Cd2Ge2As3P [C2]
functional: r2SCAN+rVV10 and r2SCAN
electron Fröhlich coupling constant: 0.052
polaron binding energy for electrons: 1.5 meV
polaron mass for electrons: 0.042 m₀
hole Fröhlich parameter αh: 0.103
hole polaron stabilization energy: 3.0 meV
average ħω_LO: 29 meV

Ba2AlWO6 [I4/mmm]
functional: DFT-HSE06
largest sphere-integrated W moment magnitude: 0.41 μB

Ba2ZnBi2 [Ibam]
functional: HSE06+SOC
σaa/τ at zero doping and T = 300 K: 3.5 ×10¹⁸ per Ω m s
σaa/τ at zero doping and T = 600 K: 5.6 ×10¹⁸ per Ω m s
σaa/τ at zero doping and T = 900 K: 8.5 ×10¹⁸ per Ω m s
b-axis electrical conductivity per relaxation time σ/τ of the undoped material at 300 K: 6.0 ×10¹⁸ per Ω m s
b-axis electrical conductivity per relaxation time σ/τ of the undoped material at 600 K: 8.6 ×10¹⁸ per Ω m s
b-axis electrical conductivity per relaxation time σ/τ of the undoped material at 900 K: 11 ×10¹⁸ per Ω m s

normal spinel dimagnesium titanate
functional: DFT-r2SCAN
isochoric specific heat capacity (298 K): 0.785 J/(g K)

melt-quenched amorphous Zn20Sn20O60, La atom occupying a Sn site (LaSn), mean over sites, Fermi level at the valence band's top, against double hcp La and grey Sn
functional: DFT-r2SCAN
remark: the same calculation in HSE06 failed its lab check; a learned potential made the glass
defect formation energy E_f in the 0 charge state: -2.94 eV
defect formation energy E_f in the -1 charge state: -2.76 eV

InAl4AsSb4 [R3m]
functional: DFT-r2SCAN
lowest optical-branch frequency at the BZ center (negative for an imaginary mode): 32.58 1/cm

Hf2Ta2AlC3 [P63/mmc]
functional: DFT-r2SCAN
G: 166 GPa
Young's modulus E: 397 GPa
ν: 0.20
crystal density: 12.1 g cm⁻³
bulk modulus: 219 GPa
elastic anisotropy (universal index): 0.03

Hf2S2SeTe [Cm], at 2 GPa
functional: OFR2
electronic density of states near the Fermi level (within about 0.2 eV): 0.060 states/eV per atom

Hf2O [P-3m1]
functional: DFT-r2SCAN
electronic density of states near the Fermi level (within about 0.4 eV): 0.225 states/eV per atom

Zn2MnV3O8 [C2/m]
functional: r2SCAN+U
magnetic moment per atom: 0.4 μ_B/atom

film of AlN(11-20) (P6_3mc) on GaP(110) (F-43m)
functional: r2SCAN+rVV10 with HSE06 band edges
valence band offset of AlN with respect to GaP: -2.22 eV
conduction band offset of AlN with respect to GaP: 1.21 eV

LiMn(SO4)F [P-1]
functional: r2SCAN+U shifted to the HSE06 gap
photon energy at which the direct absorption coefficient reaches 1 μm⁻¹: 6.55 eV
computed onset–gap separation (E_onset − E_gap): 0.58 eV
photon energy at which the direct absorption coefficient reaches 10 μm⁻¹: 8.14 eV
direct optical absorption coefficient α at λ = 589 nm: 0.00 per μm
theoretical maximum power conversion efficiency of a 0.5 μm thick solar cell from direct absorption: 0.0 %